Computed values

| Crystal | Symmetry | Functional | Result |
|---|---|---|---|
| orthorhombic Ti4BeGe5Sb2 | Amm2 | r²SCAN | cell volume 405.4 Å³; number of formula units Z 2; volume per atom 16.89 Å³ |
| Sr4YSc7O16 | Pm | PBEsol | volume of the conventional unit cell 350.5 Å³; number of formula units Z 1 |
| tetragonal RaBa4Nb2O9 | I4mm | r²SCAN | conventional cell volume 544.6 Å³; number of formula units Z 2 |
| monoclinic Nb2Ta3C5 | C2/m | PET-MAD-S 1.6 (machine-learned potential) | unit-cell volume 223.6 Å³; number of formula units Z 2 |
| orthorhombic Ag5Au2Al | Pbam | r²SCAN | volume of the unit cell (Z = 2) 272.2 Å³ |
| NiP4 | P21/c | r²SCAN | cell volume (Z = 2) 150.8 Å³ |
| orthorhombic Sn4SSe2Te | Cmmm | HISS | unit cell volume 440.0 Å³; number of formula units Z 2 |
| trigonal CsAg3O2 | P-3m1 | revPBE | unit cell volume (Z = 1) 181.3 Å³; volume per atom 30.21 Å³ |
| tetragonal Ta5Ge3 | I4/mcm | r²SCANh | unit-cell volume 525.1 Å³; number of formula units Z 4 |
| orthorhombic Hf4InSn | Cmmm | GAM | unit cell volume (Z = 2) 264.3 Å³; volume per atom 22.03 Å³ |
| wurtzite aluminium arsenide | - | GFN1-xTB (tight binding) | unit cell volume (4 atoms) 86.74 Å³ |
| orthorhombic PbSn3S4 | Cmmm | PET-OMat-S (machine-learned potential) | volume of the conventional unit cell (Z = 2) 408.1 Å³; volume per atom 25.51 Å³ |
| LuSiB3O8 | Pna21 | r²SCAN | volume of the conventional unit cell 483.6 Å³; number of formula units Z 4 |
| rutile manganous fluoride | P42/mnm | r²SCAN+U+rVV10 | unit cell volume 78.36 Å³; number of formula units Z 2 |
| tetragonal Ta2Rh2In | I4/mmm | r²SCAN | cell volume V 168.7 Å³; number of formula units Z 2 |
| Cd4SnSTe2Se2 | C2/m | PBEsol | cell volume (Z = 2) 484.5 Å³ |